Simulation summary

1. CdSbP (space group C2), (130) surface: r2SCAN+rVV10 (remark: may be polar) surface energy per unit area 0.6 J/m²
2. (20-21)-oriented YMnCo4 surface (space group P6_3mc, #186): r2SCAN surface energy per unit area 1.9 J/m²
3. K$_3$NbS$_4$ (space group Pnma), (010) face, K-terminated, with S beneath: r2SCAN+rVV10 surface energy per unit area 0.3 J/m²
4. Ti3NbFe8Sn4 (space group Pm-3m), (100) surface: r2SCAN surface energy per unit area 1.8 J/m²